As1 S2 in C2/m, monoclinic, -1% [010] uniaxial strain / HSE06+D3 / calculated smallest direct gap: 2.190 eV / hole mass (harmonic mean over directions): 0.391 m_e / energy relative to the unstrained cell: 0.643 meV/atom / uniaxial stress, positive in tension: -0.851 GPa
ordered Si₀.₁Ge₀.₉ in I4̄m2, tetragonal, +1.6% [110] uniaxial strain / HSE06 / calculated smallest direct gap: 0.881 eV / energy relative to the unstrained cell: 1.982 meV/atom / uniaxial stress, positive in tension: 1.762 GPa